Calculated properties

GW (G0W0 from r2SCAN) gives TlSmS2 [R-3m] (remark: 4f levels left out) a calculated lowest direct bandgap of 3.60 eV, a renormalisation factor Z at the valence-band maximum of 0.77, a quasi-particle pole strength at the conduction band bottom of 0.80, a bandgap calculated with spin–orbit coupling (SOC) of 2.74 eV and a calculated E_g^dir (with SOC) of 3.58 eV.
r2SCAN+rVV10 predicts that RbNa2PS4 [P-42_1c] has a calculated lowest direct bandgap of 2.84 eV.